Simulation summary

SrCaMn2O6 (I-42m) / r2SCAN+U / volume of the unit cell (20 atoms): 213.0 Å³
wurtzite indium arsenide / r²SCAN / volume of the unit cell: 114.0 Å³ / number of atoms in the cell: 4
Ta2C (P-3m1) / r²SCAN / volume of the unit cell (Z = 4): 166.6 Å³
SnAg3Pt3Sb (Pmm2) / GGA-PBE / volume of the unit cell (8 atoms): 145.5 Å³
ordered MgGa0.5In1.5O4 (R3m) / MACE-MPA-0 (machine-learned potential) / volume of the unit cell (hexagonal axes): 522.9 Å³ / number of atoms in the cell: 42 / volume per atom: 12.45 Å³
Pb2Hf2ZrO8 (C2/m) / GGA-PBEsol / volume of the unit cell (26 atoms): 402.4 Å³ / volume per atom: 15.48 Å³
brookite titanium dioxide / rigid-ion Morse (force field) / volume of the unit cell: 259.4 Å³ / number of formula units Z: 8
Sn2SrSe3 (Pmc21) / r²SCAN / volume of the unit cell (Z = 2): 345.8 Å³